First-principles data

According to r²SCAN+rVV10, CaScBi (P4/nmm) has a bulk modulus B of 47 GPa.
According to PBEsol, Ti5V3N2 (I4/mmm) has a bulk modulus B of 196 GPa.
According to r2SCAN, TaPtCu (Imm2) has a bulk modulus B of 237 GPa.
According to PET-OMat-S+D3(BJ) (machine-learned potential), BaCaPCl (R3m) has a bulk modulus B of 33 GPa.